Simulation summary

| Formula | Symmetry | Method | Result |
|---|---|---|---|
| tetragonal SnCo2Hf2 | P4/mbm | DFT (PBE) | unit cell volume 167.1 Å³; number of formula units Z 2 |
| monoclinic LiO8 | Cm | r2SCAN meta-GGA | unit cell volume (Z = 2) 185.6 Å³ |
| orthorhombic SnInAgS4 | Imma | r2SCAN meta-GGA | unit cell volume (Z = 4) 634.2 Å³ |
| tetragonal InZn2AgSe4 | I-42m | HISS | unit cell volume (16 atoms) 401.9 Å³ |
| tetragonal LaSiBi2 | P4/mmm | PET-OMat-S (machine-learned potential) | unit cell volume 112.2 Å³; number of formula units Z 1 |
| cubic CoTi | Pm-3m | EAM (force field) | unit cell volume (2 atoms) 28.36 Å³ |
| monoclinic SnSi | P2_1 | DFT (PBEsol) | unit cell volume 275.2 Å³; number of formula units Z 6 |
| monoclinic W4ZrY7N16 | Pm | r2SCAN meta-GGA | unit cell volume (Z = 1) 422.8 Å³ |
| tetragonal ordered Si0.25Ge0.75 | P-4m2 | DFT (PBEsol) | unit cell volume 87.93 Å³; number of atoms in the cell 4 |
| Ba2CuS3 | Cmcm | r2SCAN meta-GGA | unit cell volume 667.0 Å³; number of atoms in the cell 24 |
| orthorhombic Sn2Al2GaRhSc3 | Amm2 | r2SCAN meta-GGA | unit cell volume 349.2 Å³; number of formula units Z 2; volume per atom 19.40 Å³ |
| tetragonal PtTa | P4/mmm | r2SCAN+SOC | unit cell volume (2 atoms) 32.17 Å³ |
| tetragonal Pb8S3Se4Te | P4/mmm | SCAN | unit cell volume 460.0 Å³; number of formula units Z 1 |
| tetragonal CuHfSi2 | P4/nmm | r2SCAN meta-GGA | unit cell volume 120.6 Å³; number of formula units Z 2; volume per atom 15.07 Å³ |
| monoclinic CdK2GeSe3S | Cm | r2SCAN meta-GGA | unit cell volume (Z = 2) 433.5 Å³; volume per atom 27.09 Å³ |
| monoclinic In2Se5 | C2 | r2SCAN+rVV10 | unit cell volume (14 atoms) 394.4 Å³ |